Calculated properties

- SrNbIr [P4/nmm]: r2SCAN wavelength (dip in reflectance) 520 nm, reflectance (dip in reflectance) 33 %